Computed values

We ran r2SCAN meta-GGA on RhIn<sub>6</sub>Ge<sub>2</sub> [P-62m] and found that its absorption of a small sphere in water (400 to 700 nm) is 9.0 μm²/μm³ and its absorption of a small sphere in water (700 to 1350 nm) is 2.5 μm²/μm³.
We ran r2SCAN meta-GGA on Ni<sub>2</sub>SbTe [P-6m2] and found that its absorption of a small sphere in water (400 to 700 nm) is 22 μm²/μm³ and its absorption of a small sphere in water (700 to 1350 nm) is 4.2 μm²/μm³.
We ran r2SCAN meta-GGA on Ni<sub>2</sub>Pt<sub>3</sub>Ag [P4/mmm] and found that its absorption of a small sphere in water (400 to 700 nm) is 15 μm²/μm³ and its absorption of a small sphere in water (700 to 1350 nm) is 3.3 μm²/μm³.
When ScHfIrAu [P4mm] is calculated with r2SCAN meta-GGA, the absorption of a small sphere in water (400 to 700 nm) is 23 μm²/μm³ and the absorption of a small sphere in water (700 to 1350 nm) is 5.5 μm²/μm³.
When CoPdO<sub>2</sub> delafossite is calculated with r²SCAN+U, the absorption of a small sphere in water (400 to 700 nm) is 15 μm²/μm³ and the absorption of a small sphere in water (700 to 1350 nm) is 9.0 μm²/μm³.
When Zr<sub>2</sub>Pt<sub>9</sub>Sb [P4/mmm] is calculated with r2SCAN meta-GGA, the absorption of a small sphere in water (400 to 700 nm) is 7.6 μm²/μm³ and the absorption of a small sphere in water (700 to 1350 nm) is 2.5 μm²/μm³.
We ran r2SCAN meta-GGA on Ti2VSi6 [C222] and found that its absorption of a small sphere in water (400 to 700 nm) is 9.8 μm²/μm³ and its absorption of a small sphere in water (700 to 1350 nm) is 5.5 μm²/μm³.
When Ba<sub>2</sub>Pd<sub>3</sub>AgSb<sub>4</sub> [P-4m2] is calculated with r²SCAN+rVV10, the absorption of a small sphere in water (400 to 700 nm) is 24 μm²/μm³ and the absorption of a small sphere in water (700 to 1350 nm) is 8.4 μm²/μm³.